{"formula": "Rb2SrCl6", "sg": "C2/m", "xc": "r2SCAN+rVV10 shifted to the HSE06 gap", "index of refraction at 589 nm along a principal axis tilted 7° from a": 1.59, "real part of the refractive index for E ∥ b at 589 nm": 1.60, "principal refractive index at 589 nm (axis nearly normal to the ab plane)": 2.05}
{"formula": "In2(BF4)F", "sg": "Cm", "xc": "r2SCAN+rVV10", "size of the B NMR quadrupolar coupling CQ [MHz]": 0.391, "highest B NQR frequency [MHz]": 0.204}
{"formula": "Li4UO5", "sg": "I4/m", "case": "substitutional cobalt on the uranium site (Co_U)", "xc": "r2SCAN with HSE06 band edges", "trap level Et − Ev (-1/-2) [eV]": 1.89, "trap depth Ec − Et (-1/-2) [eV]": 2.14, "trap level Et − Ev (-2/-3) [eV]": 2.93, "trap depth Ec − Et (-2/-3) [eV]": 1.10}
{"formula": "Fe5Ge", "sg": "P-3m1", "case": "(11-20) surface, 4.0 Å film", "xc": "SOGGA", "remark": "doubtful: it includes the strain energy of another functional's geometry", "specific surface energy [J m-2]": 2.5}